crystal  space group  theory  Fröhlich-model mass m* of valence-band holes [m_0]  Fröhlich-model mass m* of conduction electrons [m_0]
CuPt-ordered Ga0.5Al0.5As  -  r2SCAN meta-GGA  0.49  0.093
ordered Cd0.75Zn0.25S  P-43m  r2SCAN meta-GGA  0.88  0.16